Simulation summary

Crystal & Symmetry & Functional & Remark & Net moment per formula unit [μB] \\
\hline
K3Ni6Ge2P4 & Cm & DFT-r2SCAN & - & 0.00 \\
TiCdLi₂O₄ & I-42m & HSEsol & - & 0.00 \\
Fe2Au3Ni3 & Pmmm & DFT-PBE & another spin order may be lower & 7.96 \\
SrRuB & P4/nmm & DFT-r2SCAN & - & 0.00 \\